PBEsol gives cubic InAuHf (space group F-43m) a volume of the conventional unit cell of 261.0 Å³ and a number of formula units Z of 4.

r2SCAN+rVV10 gives modderite (CoAs) a unit cell volume (8 atoms) of 104.6 Å³ and a volume per atom of 13.07 Å³.

PET-OMAD-S (machine-learned potential) predicts that cubic PtGa$_{3}$ (space group Pm-3n) has a cell volume V (8 atoms) of 123.7 Å³.

HSE06+D3(BJ) gives monoclinic GaInTe$_{3}$ (space group P2$_{1}$/m) a unit cell volume of 315.0 Å³, a number of atoms in the cell of 10 and a volume per atom of 31.50 Å³.

PBE+U predicts that RuNiDy$_{2}$O$_{6}$ double perovskite has a volume of the unit cell of 230.4 Å³ and a number of formula units Z of 2.

PBE+D3(BJ) gives monoclinic Mo$_{2}$WS$_{6}$ (space group Cm) a unit-cell volume (18 atoms) of 310.3 Å³ and a volume per atom of 17.24 Å³.

HSE06 predicts that cubic GaSr$_{3}$O (space group Pm-3m) has a unit cell volume (Z = 1) of 136.6 Å³.

PBE predicts that tetragonal Zr$_{2}$LaKO$_{6}$ (space group P4/mmm) has a volume of the conventional unit cell (Z = 1) of 143.6 Å³.

SevenNet-0 (machine-learned potential) predicts that orthorhombic ordered Ba$_{0.5}$Ca$_{0.5}$PbTi$_{2}$O$_{6}$ (space group Amm2) has a cell volume V of 556.7 Å³ and a number of atoms in the cell of 40.

SevenNet-0 (machine-learned potential) gives Fe3Al (space group I4/mmm) a volume of the unit cell (Z = 4) of 189.1 Å³.

HSEsol predicts that tetragonal SnBe$_{7}$Cu$_{16}$GeSi$_{7}$Te$_{32}$ (space group P-42m) has a unit cell volume of 1617 Å³ and a number of atoms in the cell of 64.

PBEsol predicts that monoclinic FePt$_{3}$ (space group C2/m) (remark: not the ground state) has a volume of the unit cell of 114.6 Å³, a number of formula units Z of 2 and a volume per atom of 14.33 Å³.

PBE predicts that orthorhombic LiNa$_{2}$S$_{3}$ (space group Amm2) has a unit cell volume of 506.8 Å³ and a number of atoms in the cell of 24.

PBEsol predicts that tetragonal GaNbZr (space group P4/nmm) has a cell volume V (6 atoms) of 110.5 Å³.

PET-OMat-S (machine-learned potential) predicts that monoclinic Zn$_{2}$SSe (space group Cm) has a unit-cell volume of 350.2 Å³, a number of formula units Z of 4 and a volume per atom of 21.89 Å³.

PBE gives orthorhombic GaTlPAs (space group Pmm2) a unit cell volume of 103.9 Å³ and a number of atoms in the cell of 4.